Simulation summary

formula; space group; functional; remark; magnetic moment [μB/formula unit]
La2CoIr3As4; P-4m2; r²SCAN; -; 0.00
NaInS2; Fd-3m; GGA-PBE; -; 0.00
Ho2NiAuSb2; P-4m2; GGA-PBEsol; 4f moments left out; 0.00
Nb3Cr3N; Fd-3m; r²SCAN; -; 0.67
MoFe2GaN; P4/mmm; r²SCAN+rVV10; -; 4.06
KLuMgS3; Cmcm; HSE06+D3; -; 0.00
Mn3PtS8; R-3m; HISS; other calculations of this phase find no net moment; 9.0
Y2Ni2Se; R-3m; DFT-LDA; -; 0.00
MgCoB4; P6/mmm; r²SCAN; -; 0.00
AlGe2Se6; C222; r²SCAN+rVV10; -; 0.00
LiAgReI6; R3; HSE06@PBE; another spin order may be lower; 3.00
C15 NpFe2; -; r²SCAN; -; 0.1
Rb2PdS; Cmcm; HSE; -; 0.00
LiGa3P2Se2; P-4m2; r²SCAN; -; 0.00
Sr5CoP4; P2_1; r²SCAN; -; 0.00
Li9Sn2Si; Pm; r²SCAN; -; 0.00